r²SCAN+U run on InFeBi2O6 (R3, No. 146), T/K = 300 finished: cubic forces at classical thermal displacements percent of harmonic = 16, four phonon percent of heat carrying phonons scattering = 14, tunnelling percent of conductivity = 18